| formula | space group | method | remark | result |
|---|---|---|---|---|
| tetragonal Al3As4S16Sc | I-4 | PET-OMat-S (machine-learned potential) | - | unit cell volume 1256 Å³; number of atoms in the cell 48 |
| monoclinic Bi4S3Te3 | Cm | rev-vdW-DF2 | doubtful: it relaxed to a cell whose proportions differ from the given one's by over 8% | conventional cell volume 601.7 Å³; number of atoms in the cell 20 |
| TaRhCoCd | I-4m2 | DFT (PBEsol) | - | unit cell volume (Z = 2) 117.4 Å³ |
| tetragonal AsLaNRh | P4/nmm | r2SCAN meta-GGA | - | conventional cell volume (8 atoms) 136.6 Å³ |
| orthorhombic GeS2Sn | Pmn21 | r2SCAN+rVV10 | - | unit cell volume (8 atoms) 181.8 Å³ |
| tetragonal B2C2Tm | P4/mbm | r2SCAN meta-GGA | - | volume of the unit cell 98.00 Å³; number of formula units Z 2 |
| cubic CdO2 | Pa-3 | r2SCAN meta-GGA | - | unit cell volume (12 atoms) 150.0 Å³ |
| monoclinic HgSSeZn | Cc | DFT (PBEsol) | - | unit cell volume 377.6 Å³; number of formula units Z 4 |
| orthorhombic Hf3O8Zr | Immm | SevenNet-0 (machine-learned potential) | - | unit cell volume (24 atoms) 308.9 Å³ |
| orthorhombic AlCu4P2 | Amm2 | r2SCAN+rVV10 | - | volume of the unit cell 2273 Å³; number of formula units Z 22; volume per atom 14.76 Å³ |
| cubic GeO3Si | Pm-3m | MACE-MPA-0 (machine-learned potential) | - | conventional cell volume 47.61 Å³; number of atoms in the cell 5; volume per atom 9.522 Å³ |
| rhombohedral CaHfN2 | R-3m | r2SCAN meta-GGA | - | volume of the conventional unit cell (hexagonal axes) 155.9 Å³; number of formula units Z 3 |
| monoclinic Ag3Al2AuLa2Mg2 | C2 | r2SCAN meta-GGA | - | cell volume (Z = 2) 449.3 Å³ |
| monoclinic CdLi2Se2SiTe2 | C2 | rMS-RPBEl | - | cell volume 449.6 Å³; number of atoms in the cell 16 |
| RuNi | R-3m | MACE-MPA-0 (machine-learned potential) | - | unit cell volume (hexagonal axes, Z = 3) 75.55 Å³ |
| Zr3Ni2Si3 | P-62m | r2SCAN meta-GGA | - | unit-cell volume 130.7 Å³; number of formula units Z 1 |